Computed values

cubic Au6BBi2 (Fm-3m) | LAK | unit cell volume (Z = 4): 748.5 Å³
cubic Co3Fe (Pm-3m) | DFT (PBE) | unit cell volume: 44.84 Å³ | number of atoms in the cell: 4